Computed values

Compound, Symmetry, Functional, Remark, Total spin moment [μB/formula unit]
Gd2TeO6, P212121, r2SCAN, -, 0.00
CrF4, #9, r2SCAN+U, -, 0.00
MnMoSe3Te, #6, r2SCAN+rVV10, doubtful; another spin order may be lower, 1.33
NdIrSb, #109, r2SCAN, another spin order may be lower, 3.10
VFe4, #139, PBEsol, doubtful; another spin order may be lower, 7.48
Ce8Gd2O19, #115, r2SCAN+U, -, 0.00
Sn3O4, #14, HSE06, -, 0.00
Zr2VPt, #123, r2SCAN, -, 0.00
TiCuGa2, #123, r2SCAN+rVV10, -, 0.00
MnTaO4, #7, PBE, -, 0.00
VNiSi, P-62m, r2SCAN, not the ground state, 1.54
V5NiGa2, #115, r2SCAN, -, 0.00